[r2SCAN+U] nickel iron oxide NiFe2O4 (Pmma, no. 51): cell volume = 148.1 Å³, number of formula units Z = 2
[rVV10] 1T-NbTe2: volume of the unit cell (3 atoms) = 83.79 Å³, volume per atom = 27.93 Å³
[SevenNet-l3i5 (machine-learned potential)] indium gallium arsenide In2Ga3As5 (R3m, no. 160): conventional cell volume (hexagonal axes, 30 atoms) = 783.4 Å³, volume per atom = 26.11 Å³
[HSE06+D3] AuCN (R3m, no. 160): cell volume V (hexagonal axes) = 186.7 Å³, number of atoms in the cell = 9
[PBEsol] PbZn4S2Se3 (R3m, no. 160): volume of the conventional unit cell (hexagonal axes) = 708.1 Å³, number of atoms in the cell = 30, volume per atom = 23.61 Å³
[MACE-MPA-0 (machine-learned potential)] rubidium potassium molybdenum selenide RbK2MoSe4 (I-42m, no. 121): volume of the conventional unit cell (16 atoms) = 550.5 Å³
[MACE-MPA-0 (machine-learned potential)] Zn4TeSSe2 (Pm, no. 6): unit-cell volume = 193.6 Å³, number of atoms in the cell = 8, volume per atom = 24.20 Å³
[r2SCAN] AgAlI4 (I-4): unit-cell volume = 495.6 Å³, number of formula units Z = 2
[r2SCAN] HfRuIr2 (P4/mmm): unit cell volume (Z = 1) = 61.00 Å³
[HSE06] AgBO2 (Cc, no. 9): volume of the conventional unit cell = 251.8 Å³, number of atoms in the cell = 16
[r2SCAN+rVV10] defect chalcopyrite ZnIn2Te4: conventional cell volume = 467.7 Å³, number of atoms in the cell = 14
[PBEsol] Pd-Zn-In compound PdZnIn4 (P4/mmm, no. 123): volume of the conventional unit cell (6 atoms) = 132.1 Å³
[r2SCAN] GaNbO4 (F-43m): cell volume V = 599.3 Å³, number of atoms in the cell = 24
[HSE06] CsNO2 (Imm2, no. 44): unit cell volume = 208.7 Å³, number of formula units Z = 2, volume per atom = 26.09 Å³
[PET-OMat-S (machine-learned potential)] Ta-W-Co-Ni compound TaWCo3Ni3 (Amm2, no. 38): unit cell volume = 190.1 Å³, number of atoms in the cell = 16, volume per atom = 11.88 Å³
[PBE] eta-TiNi3 (P63/mmc, no. 194): conventional cell volume = 187.9 Å³, number of formula units Z = 4
[r2SCAN] lanthanum palladium silicide La2Pd3Si (Pmm2, no. 25): unit cell volume (6 atoms) = 133.8 Å³, volume per atom = 22.30 Å³
[PBEsol] LiTiRhSn (F-43m): cell volume = 240.6 Å³, number of atoms in the cell = 16
[r2SCAN] Ca3Ag (Pm-3m): conventional cell volume (4 atoms) = 128.3 Å³
[PET-MAD-S 1.6 (machine-learned potential)] Al3Y3AgCuZn (P-6): unit cell volume = 182.6 Å³, number of atoms in the cell = 9, volume per atom = 20.29 Å³
[r2SCAN] Np (P4/nmm): volume of the conventional unit cell = 72.58 Å³, number of atoms in the cell = 4
[r2SCAN] Sc-V-Ru compound ScVRu2 (P4/mmm, no. 123): unit-cell volume (Z = 1) = 58.60 Å³
[PET-MAD-S 1.6 (machine-learned potential)] rubidium sodium indium fluoride Rb2NaInF6 (I4/m, no. 87) (remark: doubtful): volume of the unit cell (Z = 2) = 324.2 Å³
[PBEsol] magnesium cadmium germanide MgCdGe (F-43m, no. 216): unit cell volume = 260.3 Å³, number of atoms in the cell = 12
[PET-OMat-S+D3(BJ) (machine-learned potential)] InNbO4 (I-4m2): conventional cell volume = 171.9 Å³, number of formula units Z = 2
[r2SCAN] Au-Cu compound AuCu2 (Cmcm, no. 63): conventional cell volume (Z = 4) = 163.2 Å³, volume per atom = 13.60 Å³
[MACE-MPA-0+D3(BJ) (machine-learned potential)] hafnium platinum selenide HfPtSe4 (P2/m, no. 10): volume of the conventional unit cell = 136.3 Å³, number of formula units Z = 1, volume per atom = 22.72 Å³
[r2SCAN] HfSiO4 (Cmmm, no. 65): unit-cell volume (Z = 2) = 121.7 Å³
[HSE06] lanthanum iridium oxide La3IrO6 (P21/c, no. 14): unit-cell volume = 292.6 Å³, number of formula units Z = 2, volume per atom = 14.63 Å³
[r2SCAN+D3(BJ)] SrPtCl6 (R-3m): unit cell volume (hexagonal axes) = 616.0 Å³, number of formula units Z = 3
[HSE06+D3] (SF3)(BF4) (P63mc): unit cell volume (18 atoms) = 295.9 Å³, volume per atom = 16.44 Å³
[r2SCAN] Ca-Au compound Ca3Au (Pnma, no. 62): unit cell volume = 527.0 Å³, number of formula units Z = 4